{"formula": "Rb2U3SnS8", "sg": "R3m", "xc": "HSE06", "calculated band gap [eV]": 2.15}
{"formula": "La3Pt3Sb4", "sg": "I-43d", "xc": "r²SCAN+rVV10", "E_f [eV atom⁻¹]": -1.19}
{"formula": "BaCl₆V₂", "sg": "P3̄1m", "xc": "r²SCAN+U+rVV10", "electron occupation of the 5p subshell per barium atom": 6.0, "occupied Ba 5p band centre relative to the VBM [eV]": -12.89, "electron occupation of the 3d subshell per vanadium atom": 3.6, "occupied V 3d band centre relative to the VBM [eV]": -0.96, "electron occupation of the 3p subshell per chlorine atom": 5.6, "occupied Cl 3p band centre relative to the VBM [eV]": -3.77}
{"formula": "Cu₂HfRh", "sg": "I4/mmm", "xc": "r2SCAN", "magnetic moment [Bohr magnetons per atom]": 0.00}